Calculated properties

| Compound | Symmetry | Theory | Highest phonon frequency [cm-1] | Highest longitudinal phonon frequency at gamma [cm-1] | Mean phonon frequency [cm-1] | Debye temperature of the mean phonon frequency [K] | Widest phonon gap [cm-1] | Zero point energy [meV/atom] |
|---|---|---|---|---|---|---|---|---|
| rhombohedral LiAuF6 | R-3 | r²SCAN | 670 | 669 | 309 | 593 | 204 | 57.5 |